First-principles data

At the MACE-MPA-0+D3(BJ) (machine-learned potential) level, CuInSTe (I212121) shows a volume of the conventional unit cell of 404.8 Å³ and a number of atoms in the cell of 16.
According to DFT-HSE06, Cs3 S4 Ta1 (I-43m) has a unit cell volume of 614.4 Å³ and a number of atoms in the cell of 16.
According to r²SCAN+rVV10, Ge3C (Imm2) has a unit cell volume of 269.9 Å³ and a number of formula units Z of 4.
At the rVV10 level, F2 Pt1 Te1 (P21/m) shows a volume of the unit cell (Z = 2) of 141.4 Å³.
According to DFT-r2SCAN, F8 Hg1 La1 Na2 (P-1) has a conventional cell volume of 172.4 Å³ and a number of atoms in the cell of 12.
At the DFT-PBE level, cubic potassium magnesium chloride shows a unit-cell volume of 126.2 Å³ and a number of formula units Z of 1.
At the r²SCAN+U level, Cs2 F6 Li1 V1 (P-3m1) shows a volume of the unit cell (10 atoms) of 172.3 Å³ and a volume per atom of 17.23 Å³.
According to DFT-PBEsol, Ba1 Cs2 Pb2 Te4 (C2/m) has a volume of the conventional unit cell (18 atoms) of 762.7 Å³.
At the DFT-HSE06 level, MgTiGa2 (P4/mmm) shows a unit cell volume of 64.92 Å³, a number of atoms in the cell of 4 and a volume per atom of 16.23 Å³.
At the DFT-r2SCAN level, Pb2ZrTiO6 (P4mm) shows a unit cell volume of 137.7 Å³ and a number of atoms in the cell of 10.
According to HSE12s, C4 Hf1 Sn2 Ti1 (P3m1) has a volume of the unit cell of 120.4 Å³, a number of formula units Z of 1 and a volume per atom of 15.06 Å³.
At the DFT-PBEsol level, Fe2 Ir7 Mn1 Ni2 (Cmm2) shows a unit cell volume of 614.9 Å³ and a number of atoms in the cell of 48.